MnCrBr6 in Fdd2 by r2SCAN+U → total spin moment 7.00 μB per formula unit
CaHfO3 in Cmcm by r2SCAN meta-GGA → net magnetic moment 0.00 μB per formula unit
Mn2Os in Fd-3m by DFT (PBE) → total magnetic moment 1.04 μB/formula unit
YReNi4 in F-43m by rMS-RPBEl (remark: another spin order may be lower) → magnetic moment per formula unit 3.90 μB
PaFeAl2 in Cmcm by r2SCAN meta-GGA → magnetic moment 0.00 μB/formula unit
MgAgIn in F-43m by r2SCAN meta-GGA → net moment per formula unit 0.00 μB
BaMgPd in P4/nmm by r2SCAN meta-GGA → total spin moment 0.00 μB/formula unit
CeCuGa3 in I4mm by r2SCAN meta-GGA → total spin moment 0.00 μB per formula unit